DFT results

Q: What does G₀W₀@r2SCAN (with r2SCAN's spin-orbit coupling added) give for natisite-type Na<sub>2</sub>TiGeO<sub>5</sub>?
A: The computed least direct gap by G0W0 with spin-orbit coupling is 6.56 eV and the computed excess of the least direct gap over the band gap by G0W0 with spin-orbit coupling is 0.18 eV.

Task: estimate the G₀W₀@r2SCAN (with r2SCAN's spin-orbit coupling added) result for Al<sub>2</sub>SbAs (space group Pmm2, No. 25).
Answer: computed least direct gap by G0W0 with spin-orbit coupling 1.30 eV and computed excess of the least direct gap over the band gap by G0W0 with spin-orbit coupling 0.00 eV

Task: estimate the G₀W₀@r2SCAN (with r2SCAN's spin-orbit coupling added) result for MgCd<sub>3</sub>S<sub>4</sub> (space group P-43m, No. 215).
Answer: computed least direct gap by G0W0 with spin-orbit coupling 3.10 eV and computed excess of the least direct gap over the band gap by G0W0 with spin-orbit coupling 0.00 eV